formula, symmetry, method, formation energy [eV/atom]
spinel CdCr2S4, Fd-3m, MS2, -0.9